1. SrAgAu2Ge [Imm2]: r2SCAN meta-GGA N_4d(E_F) of Sr in states/(eV·Sr atom) 0.38, N_4d(E_F) of Ag in states/(eV·Ag atom) 0.070, N_5d(E_F) of Au in states/(eV·Au atom) 0.11, N_4s(E_F) of Ge in states/(eV·Ge atom) 0.055, N_4p(E_F) of Ge in states/(eV·Ge atom) 0.75
2. LaNiGa2Al4 [P4/mmm]: r2SCAN meta-GGA N_5d(E_F) of La in states/(eV·La atom) 0.21, N_4f(E_F) of La in states/(eV·La atom) 0.099, N_3d(E_F) of Ni in states/(eV·Ni atom) 0.070, N_4s(E_F) of Ga in states/(eV·Ga atom) 0.019, N_4p(E_F) of Ga in states/(eV·Ga atom) 0.17, N_3p(E_F) of Al in states/(eV·Al atom) 0.12
3. CaPdAl [Pnma]: r2SCAN meta-GGA N_3d(E_F) of Ca in states/(eV·Ca atom) 0.30, N_4d(E_F) of Pd in states/(eV·Pd atom) 0.16, N_3p(E_F) of Al in states/(eV·Al atom) 0.59
4. La2NiGa2 [C2/m]: r2SCAN meta-GGA N_5d(E_F) of La in states/(eV·La atom) 0.81, N_4f(E_F) of La in states/(eV·La atom) 0.097, N_3d(E_F) of Ni in states/(eV·Ni atom) 0.48, N_4s(E_F) of Ga in states/(eV·Ga atom) 0.037, N_4p(E_F) of Ga in states/(eV·Ga atom) 0.60
5. HfMnGa2 [Pnma]: r2SCAN meta-GGA N_5d(E_F) of Hf in states/(eV·Hf atom) 0.74, N_3d(E_F) of Mn in states/(eV·Mn atom) 0.76, N_4s(E_F) of Ga in states/(eV·Ga atom) 0.029, N_4p(E_F) of Ga in states/(eV·Ga atom) 0.20
6. La2Pd6Si3 [P-62m]: r2SCAN meta-GGA N_5d(E_F) of La in states/(eV·La atom) 0.62, N_4f(E_F) of La in states/(eV·La atom) 0.086, N_4d(E_F) of Pd in states/(eV·Pd atom) 0.34, N_3p(E_F) of Si in states/(eV·Si atom) 0.77
7. Y2Rh4SnGe3 [P-4m2]: r2SCAN meta-GGA N_4d(E_F) of Y in states/(eV·Y atom) 0.67, N_4d(E_F) of Rh in states/(eV·Rh atom) 0.42, N_5s(E_F) of Sn in states/(eV·Sn atom) 0.027, N_5p(E_F) of Sn in states/(eV·Sn atom) 0.37, N_4s(E_F) of Ge in states/(eV·Ge atom) 0.045, N_4p(E_F) of Ge in states/(eV·Ge atom) 0.34
8. Ag2Au2Zn3 [C2/m]: r2SCAN meta-GGA N_4d(E_F) of Ag in states/(eV·Ag atom) 0.041, N_5d(E_F) of Au in states/(eV·Au atom) 0.059, N_3d(E_F) of Zn in states/(eV·Zn atom) 0.005
9. CaAuGa5 [P4/mmm]: r2SCAN meta-GGA N_3d(E_F) of Ca in states/(eV·Ca atom) 0.26, N_5d(E_F) of Au in states/(eV·Au atom) 0.11, N_4s(E_F) of Ga in states/(eV·Ga atom) 0.099, N_4p(E_F) of Ga in states/(eV·Ga atom) 0.30
10. ScAg8Al4 [I4/mmm]: r2SCAN meta-GGA N_3d(E_F) of Sc in states/(eV·Sc atom) 1.44, N_4d(E_F) of Ag in states/(eV·Ag atom) 0.055, N_3p(E_F) of Al in states/(eV·Al atom) 0.35
11. La2Ni2Zn [Immm]: r2SCAN meta-GGA N_5d(E_F) of La in states/(eV·La atom) 0.96, N_4f(E_F) of La in states/(eV·La atom) 0.097, N_3d(E_F) of Ni in states/(eV·Ni atom) 0.48, N_3d(E_F) of Zn in states/(eV·Zn atom) 0.011
12. CrPN3 [Amm2]: r2SCAN meta-GGA N_3d(E_F) of Cr in states/(eV·Cr atom) 0.54, N_3p(E_F) of P in states/(eV·P atom) 0.034, N_2p(E_F) of N in states/(eV·N atom) 0.16
13. Ti2Fe2Ir2InGa [P-4m2]: r2SCAN meta-GGA N_3d(E_F) of Ti in states/(eV·Ti atom) 0.29, N_3d(E_F) of Fe in states/(eV·Fe atom) 0.55, N_5d(E_F) of Ir in states/(eV·Ir atom) 0.25, N_5s(E_F) of In in states/(eV·In atom) 0.014, N_5p(E_F) of In in states/(eV·In atom) 0.15, N_4s(E_F) of Ga in states/(eV·Ga atom) 0.016
14. La2Al3 [Fdd2]: r2SCAN meta-GGA N_5d(E_F) of La in states/(eV·La atom) 1.18, N_4f(E_F) of La in states/(eV·La atom) 0.10, N_3p(E_F) of Al in states/(eV·Al atom) 0.48
15. EuNiAl4Si2 [P4/mmm]: r2SCAN meta-GGA N_5d(E_F) of Eu in states/(eV·Eu atom) 0.26, N_4f(E_F) of Eu in states/(eV·Eu atom) 0.25, N_3d(E_F) of Ni in states/(eV·Ni atom) 0.14, N_3p(E_F) of Al in states/(eV·Al atom) 0.12, N_3p(E_F) of Si in states/(eV·Si atom) 0.20
16. Sc3Zn4Sn2 [C2/m]: r2SCAN meta-GGA N_3d(E_F) of Sc in states/(eV·Sc atom) 1.00, N_3d(E_F) of Zn in states/(eV·Zn atom) 0.011, N_5s(E_F) of Sn in states/(eV·Sn atom) 0.008, N_5p(E_F) of Sn in states/(eV·Sn atom) 0.15
17. CaCu4Sn2 [I4/mcm]: r2SCAN meta-GGA N_3d(E_F) of Ca in states/(eV·Ca atom) 0.28, N_3d(E_F) of Cu in states/(eV·Cu atom) 0.093, N_5s(E_F) of Sn in states/(eV·Sn atom) 0.042, N_5p(E_F) of Sn in states/(eV·Sn atom) 0.46
18. HfZrW4 [F-43m]: r2SCAN meta-GGA N_5d(E_F) of Hf in states/(eV·Hf atom) 0.29, N_4d(E_F) of Zr in states/(eV·Zr atom) 0.30, N_5d(E_F) of W in states/(eV·W atom) 0.34
19. LaNiAl4 [Pmma]: r2SCAN meta-GGA N_5d(E_F) of La in states/(eV·La atom) 1.29, N_4f(E_F) of La in states/(eV·La atom) 0.14, N_3d(E_F) of Ni in states/(eV·Ni atom) 0.54, N_3p(E_F) of Al in states/(eV·Al atom) 0.26
20. YIr2GaSi [P4/nmm]: r2SCAN meta-GGA N_4d(E_F) of Y in states/(eV·Y atom) 0.71, N_5d(E_F) of Ir in states/(eV·Ir atom) 0.42, N_4s(E_F) of Ga in states/(eV·Ga atom) 0.049, N_4p(E_F) of Ga in states/(eV·Ga atom) 0.59, N_3p(E_F) of Si in states/(eV·Si atom) 0.24
21. CaBi2NpO8 [Cmmm]: r2SCAN meta-GGA N_3d(E_F) of Ca in states/(eV·Ca atom) 0.005, N_6s(E_F) of Bi in states/(eV·Bi atom) 0.19, N_6p(E_F) of Bi in states/(eV·Bi atom) 0.011, N_6d(E_F) of Np in states/(eV·Np atom) 0.027, N_5f(E_F) of Np in states/(eV·Np atom) 0.36, N_2p(E_F) of O in states/(eV·O atom) 0.12
22. CaNi2Zn3 [P6/mmm]: r2SCAN meta-GGA N_3d(E_F) of Ca in states/(eV·Ca atom) 0.36, N_3d(E_F) of Ni in states/(eV·Ni atom) 0.57, N_3d(E_F) of Zn in states/(eV·Zn atom) 0.013
23. VFeNi2 [P4/mmm]: r2SCAN meta-GGA N_3d(E_F) of V in states/(eV·V atom) 0.97, N_3d(E_F) of Fe in states/(eV·Fe atom) 0.55, N_3d(E_F) of Ni in states/(eV·Ni atom) 0.61
24. FeCo3Ge [Cmcm]: r2SCAN meta-GGA N_3d(E_F) of Fe in states/(eV·Fe atom) 0.22, N_3d(E_F) of Co in states/(eV·Co atom) 0.63, N_4s(E_F) of Ge in states/(eV·Ge atom) 0.040, N_4p(E_F) of Ge in states/(eV·Ge atom) 0.21
25. CaYCu2Si2 [P-3m1]: r2SCAN meta-GGA N_3d(E_F) of Ca in states/(eV·Ca atom) 0.13, N_4d(E_F) of Y in states/(eV·Y atom) 0.26, N_3d(E_F) of Cu in states/(eV·Cu atom) 0.096, N_3p(E_F) of Si in states/(eV·Si atom) 0.40
26. LaCoSi [P4/nmm]: r2SCAN+rVV10 N_5d(E_F) of La in states/(eV·La atom) 0.32, N_4f(E_F) of La in states/(eV·La atom) 0.036, N_3d(E_F) of Co in states/(eV·Co atom) 0.28, N_3p(E_F) of Si in states/(eV·Si atom) 0.18
27. HfNb2Al [P21/m]: r2SCAN meta-GGA N_5d(E_F) of Hf in states/(eV·Hf atom) 0.95, N_4d(E_F) of Nb in states/(eV·Nb atom) 0.77, N_3p(E_F) of Al in states/(eV·Al atom) 0.31
28. In3GaTe4 [I-42m]: r2SCAN+rVV10 N_5s(E_F) of In in states/(eV·In atom) 0.015, N_5p(E_F) of In in states/(eV·In atom) 0.030, N_4s(E_F) of Ga in states/(eV·Ga atom) 0.017, N_4p(E_F) of Ga in states/(eV·Ga atom) 0.004, N_5s(E_F) of Te in states/(eV·Te atom) 0.004, N_5p(E_F) of Te in states/(eV·Te atom) 0.019
29. CaIn2Sb [I-4m2]: r2SCAN+rVV10 N_3d(E_F) of Ca in states/(eV·Ca atom) 0.32, N_5s(E_F) of In in states/(eV·In atom) 0.098, N_5p(E_F) of In in states/(eV·In atom) 0.21, N_5s(E_F) of Sb in states/(eV·Sb atom) 0.025, N_5p(E_F) of Sb in states/(eV·Sb atom) 0.46
30. TiCuZnIn [Pmmm]: r2SCAN meta-GGA N_3d(E_F) of Ti in states/(eV·Ti atom) 0.97, N_3d(E_F) of Cu in states/(eV·Cu atom) 0.11, N_3d(E_F) of Zn in states/(eV·Zn atom) 0.008, N_5s(E_F) of In in states/(eV·In atom) 0.013, N_5p(E_F) of In in states/(eV·In atom) 0.27
31. Sc5RhAg4 [P4/mmm]: r2SCAN meta-GGA N_3d(E_F) of Sc in states/(eV·Sc atom) 0.82, N_4d(E_F) of Rh in states/(eV·Rh atom) 0.55, N_4d(E_F) of Ag in states/(eV·Ag atom) 0.065
32. Pd12Au6Sb [R-3]: r2SCAN meta-GGA N_4d(E_F) of Pd in states/(eV·Pd atom) 0.68, N_5d(E_F) of Au in states/(eV·Au atom) 0.14, N_5s(E_F) of Sb in states/(eV·Sb atom) 0.14, N_5p(E_F) of Sb in states/(eV·Sb atom) 0.39